- Ca4Mg (I4/m): PET-OMAD-S (machine-learned potential) unit-cell volume 364.2 Å³, number of formula units Z 2